DFT results

Crystal	Symmetry	System	Theory	Magnetic moment [Bohr magnetons per atom]
Hf2 Te1	#164	-	r2SCAN+D4	0.0
Co9 Nb2 V1	#123	-	r²SCAN	0.5
(100) F6 Fe1 Mg1 Sn1 surface	#5	thickness t = 7.9 Å	GGA-PBEsol	0.4
Co1 Cu1 Hf1 Sc1	#216	-	r²SCAN	0.1
orthorhombic bismuth titanate	#41	-	r2SCAN+rVV10	0.0
O8 Pa1 Pu1 Zn2	#65	-	r²SCAN	0.1
ZrTi3Ir4	P4/mmm	-	r²SCAN	0.0
Ca3Si2	P4/mbm	-	r²SCAN	0.1